First-principles data

Compound & Symmetry & Theory & Result \\
\hline
CuMg & Pm$\bar{3}$m & PET-OMat-S (machine-learned potential) & volume of the conventional unit cell 31.03 Å³; number of atoms in the cell 2; volume per atom 15.52 Å³ \\
Nb3Ru4Cu & I4/mmm & DFT-PBEsol & volume of the conventional unit cell (16 atoms) 236.1 Å³ \\
Pb6CdSe7 & I4/mmm & GFN1-xTB (tight binding) & volume of the conventional unit cell 730.3 Å³; number of atoms in the cell 28; volume per atom 26.08 Å³ \\
Ti3Ru3C2N4 & P3m1 & DFT-HSE06 & volume of the conventional unit cell 118.4 Å³; number of atoms in the cell 12 \\
Ba$_{3}$SrIrO$_{6}$ & R$\bar{3}$c & DFT-r2SCAN & volume of the conventional unit cell (hexagonal axes, 66 atoms) 1108 Å³ \\
Sc3AuZn2N & Fd-3m & DFT-r2SCAN & volume of the conventional unit cell 1773 Å³; number of atoms in the cell 112 \\
AgMnScBr6 & P-31c & r2SCAN+U+rVV10 & volume of the conventional unit cell (18 atoms) 491.0 Å³ \\
Ti$_{3}$RuAl$_{2}$N$_{2}$ & P3m1 & PET-MAD-S 1.6 (machine-learned potential) & volume of the conventional unit cell (8 atoms) 104.1 Å³; volume per atom 13.02 Å³ \\